Compound; Symmetry; Theory; Result
Mg3TlInGa3; C2, #5; MACE-MPA-0 (machine-learned potential); "cell volume 351.6 Å³; number of formula units Z 2"
Sc3Zr2Sn3; P63/mcm, #193; r²SCAN; cell volume V (16 atoms) 373.4 Å³
ordered Hg0.25Mg0.75S0.75Se0.25; P3m1, #156; PBE; "cell volume V 199.7 Å³; number of atoms in the cell 8; volume per atom 24.96 Å³"
LaYGaSi; Amm2; LDA; cell volume (8 atoms) 187.2 Å³
SnSi; F-43m; PBEsol; unit cell volume (8 atoms) 215.8 Å³
SrIr2Ge2; I4/mmm, #139; r²SCAN; unit cell volume (Z = 2) 190.4 Å³
CSi3; P21/m, #11; r²SCAN; volume of the conventional unit cell (8 atoms) 123.8 Å³
Pb2LaTaO6; C2/m, #12; PBEsol; "unit cell volume (20 atoms) 305.2 Å³; volume per atom 15.26 Å³"
ordered Co3Ge0.5Si0.5; P-3m1, #164; r²SCAN; "volume of the conventional unit cell 175.8 Å³; number of atoms in the cell 16; volume per atom 10.99 Å³"
ZrV2C; P63/mmc, #194; PET-OMat-S (machine-learned potential); "unit cell volume (Z = 2) 111.3 Å³; volume per atom 13.91 Å³"
Pt3PdNi4; Pmm2; MACE-MPA-0 (machine-learned potential); "cell volume V 107.6 Å³; number of formula units Z 1"
NH4GaF4; I4/mcm, #140; r2SCAN+rVV10; "unit-cell volume 344.4 Å³; number of formula units Z 4"